SrPb5Se6 (C2/m) was studied in DFT-PBEsol (remark: doubtful), where its mh* (harmonic average over directions) equals 0.323 m_e.
Sr4Mg2Sb3As (Cm) was studied in DFT-r2SCAN, where its mh* (harmonic average over directions) equals 0.775 m_e, its highest phonon frequency at q = 0 for the cell used in the calculation equals 259.3 cm-1 and its mixing energy relative to Sr₂MgSb₂ and Sr₂MgAs₂ in the Cmc21 structure equals 4.616 meV atom⁻¹.
Al₇P₄SbAs₂ (P1, no. 1) was studied in DFT-r2SCAN, where its mh* (harmonic average over directions) equals 0.339 m_e, its GH equals 46.73 GPa, its VRH Young's modulus equals 117.4 GPa, its mixing energy relative to Al₇P₄Sb₃ and Al₇P₄As₃ in the R3 structure equals 6.031 meV atom⁻¹, its VRH Poisson's ratio equals 0.257 and its empirically predicted hardness HV equals 7.056 GPa.
C7H5As (Pc) was studied in HSE06+D3 (remark: doubtful), where its mh* (harmonic average over directions) equals 1.966 m_e.
Within DFT-r2SCAN, Bi2WO6 (C2/m) (-3% uniaxial strain along [010]) is found to have a mh* (harmonic average over directions) of 2.142 m_e and an applied uniaxial stress (σ > 0 for tension) of -9.044 GPa.
C₆H₆B₂F₂O₄ (P1̄, no. 2) was studied in r2SCAN+D3(BJ) (remark: doubtful), where its mh* (harmonic average over directions) equals 3.471 m_e.
V₂BiInO₈ (P2/c, no. 13) (superlattice period 2 + 2) was studied in MS0, where its mh* (harmonic average over directions) equals 0.983 m_e and its median of the optical transition energies equals 5.979 eV.
Within DFT-r2SCAN, K2NiF4-type Ca2GeO4 (I4/mmm) (+1.5% biaxial strain in the (001) plane) is found to have a mh* (harmonic average over directions) of 1.288 m_e, a ΔE vs. the undeformed cell of 3.816 meV atom⁻¹ and a ⟨σ∥⟩ (tension positive) of 3.751 GPa.
Within TASK, C₁₄H₁₂N₂O₄ (P1̄, no. 2) (under 1.5 GPa) (remark: doubtful: the cell's symmetry or starting geometry may have kept it from a lower structure) is found to have a mh* (harmonic average over directions) of 4.158 m_e.
Within DFT-r2SCAN, Ga4Al3InAs6Sb2 (Cm) (+1.2% uniaxial strain along [100]) is found to have a mh* (harmonic average over directions) of 0.142 m_e, a ΔE vs. the undeformed cell of 1.111 meV atom⁻¹ and an applied uniaxial stress (σ > 0 for tension) of 1.245 GPa.
RbKSb2S4 (C2) was studied in DFT-r2SCAN, where its mh* (harmonic average over directions) equals 1.144 m_e.
ZnPb₄S₂Se₃ (R3̄m, no. 166) was studied in optB88-vdW, where its mh* (harmonic average over directions) equals 0.140 m_e.